First-principles data

Task: estimate the r²SCAN+U result for FeInO<sub>3</sub> (space group R3m).
Answer: maximum atomic magnetic moment μ<sub>max</sub> 3.83 μ_B, μ_0M_s 0.00 T and FM stabilisation energy against the most favourable competing order -198 meV per magnetic atom

As measured, Na3Sb (P63/mmc) has a band gap of 1.1 eV (hexagonal, n-type photocathode).
Task: estimate the DFT-PBEsol result for hexagonal Na<sub>3</sub>Sb.
Answer: calculated energy band gap 0.43 eV

Q: What does DFT-PBE give for Mn<sub>2</sub>TaSi (space group Fm-3m)?
A: The calculated energy band gap is 0.00 eV.

Task: estimate the r²SCAN+rVV10 result for Na<sub>3</sub>N (space group P4/nmm).
Answer: magnetic moment per atom 0.00 μB/atom

Measurements on NbB2 (P6/mmm) find a Debye temperature of 617 K (calorimetric, low temperature, acoustic modes only convention, low-temperature heat capacity).
Q: What does PET-OMAD-S (machine-learned potential) give for AlB2-type NbB<sub>2</sub>?
A: The elastic stiffness c44 is 219.7 GPa, the highest Gamma-point phonon wavenumber of the calculated cell is 764.1 1/cm, the ν<sub>H</sub> is 0.207, the polycrystalline longitudinal sound velocity is 8.462 km s⁻¹, the transverse elastic wave velocity in the polycrystal is 5.145 km s⁻¹ and the θ<sub>D</sub> from the mean sound velocity is 810.2 K.

Q: What does DFT-r2SCAN give for SrPb<sub>3</sub> (space group Pm-3m)?
A: The mass density is 9.350 g/cm^3, the mean nearest-neighbor separation is 3.545 Å, the average bond length from Sr to its 12 closest atoms is 3.545 Å and the average bond length from Pb to its 12 closest atoms is 3.545 Å.

Task: estimate the DFT-PBEsol result for B20 PtAl.
Answer: cell volume per atom 14.4 A^3/atom

Q: What does DFT-r2SCAN give for CaZrO<sub>3</sub> (space group R3c) (remark: without LO-TO splitting)?
A: The maximum zone-center phonon frequency (no LO-TO splitting) is 769 1/cm.

Q: What does DFT-HSE06 give for LiSrLaSe<sub>3</sub> (space group Imm2)?
A: The calculated smallest direct band-gap energy E<sub>g</sub>,dir is 3.11 eV.

Q: What does DFT-r2SCAN give for LiPtH<sub>2</sub> (space group R-3m)?
A: The mass density is 9.83 g/cm^3, the ΔE vs. competing phases is 67 meV per atom, the atomisation energy per atom is 3.37 eV/atom and the D(E<sub>F</sub>) is 0.13 per eV per atom.

Q: What does DFT-HSE06 give for La<sub>2</sub>NCl<sub>3</sub> (space group Ibam)?
A: The calculated smallest direct band-gap energy E<sub>g</sub>,dir is 4.61 eV, the mass density is 4.45 g/cm^3 and the ΔE vs. competing phases is -93 meV per atom.

Q: What does r²SCAN+rVV10 give for UTiPN (space group P4/nmm)?
A: The cell volume per atom is 15.9 A^3/atom.

Q: What does DFT-r2SCAN give for Mn2OCl2 (space group Fdd2)?
A: The mass density is 3.64 g/cm^3 and the atomisation energy per atom is 4.05 eV/atom.

Task: estimate the r²SCAN+rVV10 result for AcCl<sub>2</sub>F (space group P6<sub>3</sub>/mmc).
Answer: calculated energy band gap 5.43 eV

Task: estimate the DFT-r2SCAN result for NaBC4O8 (space group P4/nbm).
Answer: magnetic moment per atom 0.00 μB/atom

Q: What does DFT-r2SCAN give for Ni<sub>2</sub>GaSn<sub>2</sub> (space group P-3m1)?
A: The calculated energy band gap is 0.00 eV.

Task: estimate the a learned potential, quasi-harmonic to first order, on a structure that the potential relaxed and DFT didn't result for Dy<sub>4</sub>Pd<sub>5</sub>Bi<sub>4</sub> (space group P-43m).
Answer: α<sub>L</sub> (directional avg., 300 K, ML potential) 13.8 ppm/°C, MLIP-predicted mean CLTE, 300 K to 1000 K 14.0 ppm/°C, average Grüneisen parameter at 300 K from a machine-learning potential 2.19, MLIP-predicted isochoric thermal pressure coefficient at 300 K 3.86 MPa/K, lattice thermal expansion coefficient (1/a)(da/dT) at 300 K with an ML potential 13.8 ppm/°C and MLIP-predicted axial thermal expansion coefficient α<sub>b</sub> at 300 K 13.8 ppm/°C

Q: What does DFT-PBEsol give for PtRhCu6 (space group P-6m2)?
A: The cell volume per atom is 12.2 A^3/atom.

Q: What does DFT-PBE give for CoCuAl2 (space group Fm-3m)?
A: The lowest optical-branch frequency at the BZ center (negative for an imaginary mode) is 156.5 1/cm.

Q: What does DFT-r2SCAN give for BaPbLaI<sub>7</sub> (space group C2/m)?
A: The magnetic moment per atom is 0.00 μB/atom.

Q: What does r²SCAN with independent particles and G0W0's gap, at long wavelengths give for NaLi<sub>2</sub>LaAs<sub>2</sub> (space group P-3m1)?
A: The independent-particle birefringence Δn in the long-wavelength limit is 0.004 and the static refractive index in the independent-particle approximation is 3.02.

Task: estimate the r²SCAN, of the electrons alone, at long wavelengths result for Li<sub>2</sub>GeTe<sub>2</sub> (space group Pmn2<sub>1</sub>).
Answer: optical birefringence 1.329 and RI 3.950

Task: estimate the vdW-DF-cx result for LiYAgP2 (space group Pmmm) (+1% uniaxial strain along [010]).
Answer: calculated energy band gap 0.00 eV

Q: What does BLYP+D3 give for GaAl2P2As (space group I-4m2)?
A: The ΔE<sub>f</sub> is -0.73 eV/atom.

Task: estimate the PBE+D3(BJ) result for rutile MgF2 (space group P42/mnm) (+2% uniaxial strain along [001], other dimensions held).
Answer: m<sub>e</sub>* 0.53 m_e

Q: What does DFT-HSE06 give for RbBiF<sub>6</sub> (space group R-3)?
A: The magnetic moment per atom is 0.00 μB/atom.

Task: estimate the DFT-HSE06 result for HfO<sub>2</sub> (space group P-43m).
Answer: magnetic moment per atom 0.00 μB/atom

Task: estimate the r²SCAN+D4 result for AlB2P2As (space group I-4m2).
Answer: lowest optical-branch frequency at the BZ center (negative for an imaginary mode) 156.7 1/cm

Task: estimate the DFT (LDA) result for TaWSi<sub>4</sub> (space group Cmmm).
Answer: density of states within about 0.2 eV of the Fermi energy 0.236 states/eV per atom

Q: What does DFT-HSE06 give for NaAgH<sub>2</sub> (space group I-42d)?
A: The calculated energy band gap is 2.92 eV.

Task: estimate the a calculation of effective masses (r²SCAN on r²SCAN+D3's structure, without spin-orbit coupling) result for BiSI (space group C2/m).
Answer: electron effective mass in the lightest direction 0.22 m_e, heaviest principal electron mass 0.69 m_e, electron DOS mass 0.31 m_e, energy separation to the next conduction band at the CBM 0.83 eV, smallest vertical gap to the next band up among states near the conduction band edge 0.73 eV and ⟨m<sub>h</sub>*⟩ 1.26 m_e

Q: What does DFT-r2SCAN give for IrCu (space group P4/mmm)?
A: The lowest optical-branch frequency at the BZ center (negative for an imaginary mode) is 169.9 1/cm, the e-ph resistivity at 300 K (I ∥ ab) is 14.88 uOhm cm, the ρ<sub>ph</sub>(300 K) along c is 19.84 uOhm cm, the electron-phonon coupling strength λ is 0.694 and the 300 K electron mean free path is 3.318 nm.